{"formula": "GaSbO4", "sg": "P21/c", "xc": "r²SCAN", "mean high-frequency relative permittivity": 4.074, "mean long-wavelength refractive index": 2.018}
{"formula": "HfSc2BaO6", "sg": "R3", "xc": "r²SCAN", "mean high-frequency relative permittivity": 4.274, "mean long-wavelength refractive index": 2.067, "birefringence (n_e − n_o)": -0.064}
{"formula": "AuSr2P", "sg": "Fm-3m", "xc": "GGA-PBEsol", "remark": "doubtful", "mean high-frequency relative permittivity": 23.32, "mean long-wavelength refractive index": 4.829}
{"formula": "Be2KCsBr6", "sg": "Cm", "case": "+0.75% biaxial strain in the (100) plane", "xc": "r²SCAN", "mean high-frequency relative permittivity": 2.738, "mean long-wavelength refractive index": 1.655}
{"formula": "Mg5S4Te", "sg": "I-4", "xc": "GGA-PBEsol", "mean high-frequency relative permittivity": 4.554, "mean long-wavelength refractive index": 2.134, "birefringence (n_e − n_o)": -0.006}
{"formula": "CaZn2SeO6", "sg": "R3", "xc": "GAM", "mean high-frequency relative permittivity": 4.068, "mean long-wavelength refractive index": 2.017, "birefringence (n_e − n_o)": -0.034}
{"formula": "La3Se2SF3", "sg": "R32", "case": "on the lattice of Y3Se2SF3", "xc": "GGA-PBEsol", "remark": "doubtful", "mean high-frequency relative permittivity": 7.014, "mean long-wavelength refractive index": 2.648}
{"formula": "SnCa2O4", "sg": "Pbam", "xc": "GGA-PBEsol", "mean high-frequency relative permittivity": 4.012, "mean long-wavelength refractive index": 2.003}